compound	symmetry	functional	result
K2ScNp3O12 (potassium scandium neptunium oxide)	#166	r2SCAN	energy above the hull (EAH) 90 meV atom⁻¹; cohesive energy Ec 5.82 eV/atom; Fermi-level density of states 0.58 per eV per atom; bare linear specific-heat coefficient γb 24.5 mJ/(mol K²); density 5.31 g/cm³; formation energy E_f calculated with spin–orbit coupling (SOC) -2.941 eV/atom
La5Cu19P12 (lanthanum copper phosphide)	#189	r2SCAN	energy above the hull (EAH) 9 meV atom⁻¹; cohesive energy Ec 4.34 eV/atom; Fermi-level density of states 0.25 per eV per atom; bare linear specific-heat coefficient γb 21.6 mJ/(mol K²); density 6.79 g/cm³
Ba-Pd-In compound BaPd2In5	#71	r2SCAN	energy above the hull (EAH) 0.0 meV atom⁻¹; cohesive energy Ec 3.37 eV/atom; Fermi-level density of states 0.29 per eV per atom; bare linear specific-heat coefficient γb 5.52 mJ/(mol K²); density 7.84 g/cm³
LaSnGe2 (lanthanum tin germanide)	#123	r2SCAN	energy above the hull (EAH) 138 meV atom⁻¹; cohesive energy Ec 4.17 eV/atom; Fermi-level density of states 0.55 per eV per atom; bare linear specific-heat coefficient γb 5.24 mJ/(mol K²); density 7.03 g/cm³; formation energy E_f calculated with spin–orbit coupling (SOC) -0.435 eV/atom
NbRuTe (niobium ruthenium telluride)	#166	r2SCAN+rVV10	energy above the hull (EAH) 84 meV atom⁻¹; cohesive energy Ec 5.65 eV/atom; Fermi-level density of states 0.62 per eV per atom; bare linear specific-heat coefficient γb 4.38 mJ/(mol K²); density 7.77 g/cm³; formation energy E_f calculated with spin–orbit coupling (SOC) -0.324 eV/atom
Fe-Cu-Zn compound FeCuZn2	#166	r2SCAN	energy above the hull (EAH) 83 meV atom⁻¹; cohesive energy Ec 2.88 eV/atom; Fermi-level density of states 0.39 per eV per atom; bare linear specific-heat coefficient γb 3.64 mJ/(mol K²); density 8.22 g/cm³
Pd-Pt-Au compound Pd2Pt3Au	#12	r2SCAN	energy above the hull (EAH) 44 meV atom⁻¹; cohesive energy Ec 4.79 eV/atom; Fermi-level density of states 1.53 per eV per atom; bare linear specific-heat coefficient γb 21.60 mJ/(mol K²); density 17.77 g/cm³; formation energy E_f calculated with spin–orbit coupling (SOC) -0.025 eV/atom
Ta-Mo-Mn compound Ta6Mo5Mn	#71	r2SCAN	energy above the hull (EAH) 25 meV atom⁻¹; cohesive energy Ec 6.76 eV/atom; Fermi-level density of states 0.63 per eV per atom; bare linear specific-heat coefficient γb 17.8 mJ/(mol K²); density 13.61 g/cm³; formation energy E_f calculated with spin–orbit coupling (SOC) -0.171 eV/atom